Simulation summary

1. Mn3Cs2Se4 [Ibam, no. 72], neutral interstitial Mn (Mn_{i}), periodic cell with 36 atoms: PBEsol (remark: not the ground state; doubtful: it relaxed to a cell whose proportions differ from the given one's by over 8%) calculated E_gap (HOMO-LUMO) 0.000 eV
2. Sn2Ti2S5Se3 [Cm, no. 8], neutral Sn on the Se site (Sn_{Se}) (next to 2 Sn and 1 Ti), periodic cell with 24 atoms: HSEsol calculated E_gap (HOMO-LUMO) 0.158 eV
3. Cd2HgZnTe4 [R3m]: LDA calculated E_gap (HOMO-LUMO) 0.038 eV
4. rutile TiO2, substitutional Br impurity at the O site (Br_{O}), 12.5% Br doping: HSE06 calculated E_gap (HOMO-LUMO) 1.009 eV, total magnetic moment per cell 1 μB, largest on-site spin moment 0.332 μB
5. Ga2ZnGeO6 [P-3m1, no. 164], neutral vacant O site (Va_{O}) (next to 3 Ga), periodic cell with 40 atoms: PBEsol calculated E_gap (HOMO-LUMO) 0.000 eV
6. Hg4Cd2STe5 [P3m1, no. 156]: HSE06 calculated E_gap (HOMO-LUMO) 0.091 eV
7. AlGa3P3Sb [Amm2, no. 38]: AM05 calculated E_gap (HOMO-LUMO) 0.087 eV
8. GaB2P2Sb [P3m1], Ge substituting for P (next to 3 B and 1 Ga), 1 in 8: PBEsol calculated E_gap (HOMO-LUMO) 0.000 eV
9. ZnHgSSe [Cm, no. 8], substitutional Cl impurity at the S site (Cl_{S}) (next to 1 Hg and 3 Zn), substituted fraction x = 1/9: LDA calculated E_gap (HOMO-LUMO) 0.000 eV
10. Ga3As2Sb [P31m, no. 157], substitutional Ge impurity at the As site (Ge_{As}) (site 2 of 2), substituted fraction x = 1/12: PBEsol calculated E_gap (HOMO-LUMO) 0.000 eV
11. pyrite-type PbO2, substitutional S impurity at the O site (S_{O}), substituted fraction x = 1/32: HSE06 calculated E_gap (HOMO-LUMO) 0.120 eV
12. Cd3MgTe4 [Cm, no. 8], substitutional Ga impurity at the Cd site (Ga_{Cd}) (site 2 of 3), substituted fraction x = 1/12: HSE06 calculated E_gap (HOMO-LUMO) 0.000 eV
13. Pb8S5Se3 [P-1], Bi substituting for Se (site 1 of 2), 1 in 6: PBEsol calculated E_gap (HOMO-LUMO) 0.000 eV
14. Rb2Cu2TiTe4 [C222], Zn substituting for Cu (site 2 of 2), 1 in 8: PBE0 calculated E_gap (HOMO-LUMO) 0.921 eV, total magnetic moment per cell 1 μB, largest on-site spin moment 0.580 μB
15. GeSi6 [R-3m, no. 166], substitutional Al impurity at the Ge site (Al_{Ge}), substituted fraction x = 1/8: TPSS calculated E_gap (HOMO-LUMO) 0.000 eV
16. wurtzite-stannite HgCu2SiS4, substitutional Ti impurity at the Hg site (Ti_{Hg}), substituted fraction x = 1/4: HSE06 calculated E_gap (HOMO-LUMO) 1.197 eV, total magnetic moment per cell 2 μB, largest on-site spin moment 1.576 μB
17. CaP2O4H4 [C2/c, no. 15], substitutional N impurity at the O site (N_{O}) (2-fold site), substituted fraction x = 1/16: DD-RSH-CAM calculated E_gap (HOMO-LUMO) 5.977 eV, total magnetic moment per cell 1 μB, largest on-site spin moment 0.594 μB
18. Al7As6Sb [R3m, no. 160], neutral vacant As site (Va_{As}) (site 5 of 6), periodic cell with 42 atoms: HSE06 calculated E_gap (HOMO-LUMO) 0.000 eV, total magnetic moment per cell 1 μB, largest on-site spin moment 0.097 μB
19. Al3Ga2As2Sb3 [R3m, no. 160], substitutional Sn impurity at the Al site (Sn_{Al}) (next to 3 As and 1 Sb), substituted fraction x = 1/12: HSE06 calculated E_gap (HOMO-LUMO) 0.000 eV
20. Sc4Y3N7 [I4mm, no. 107], substitutional O impurity at the N site (O_{N}) (site 7 of 7), 7.14% O doping: HSE06 calculated E_gap (HOMO-LUMO) 0.000 eV
21. La2CoNiO6 [R-3], Mn substituting for Ni, 1 in 4: r2SCAN+rVV10 calculated E_gap (HOMO-LUMO) 0.000 eV
22. Ga2In5P5As2 [Cm, no. 8], neutral vacant As site (Va_{As}) (next to 3 Ga and 1 In), periodic cell with 42 atoms: LDA calculated E_gap (HOMO-LUMO) 0.000 eV
23. Al3GaIn2Sb6 [P-4m2, no. 115], neutral Sb on the In site (Sb_{In}), periodic cell with 24 atoms: LDA calculated E_gap (HOMO-LUMO) 0.000 eV
24. VSc2MgO6 [P1, no. 1], neutral interstitial vanadium, periodic cell with 30 atoms: r2SCAN calculated E_gap (HOMO-LUMO) 0.424 eV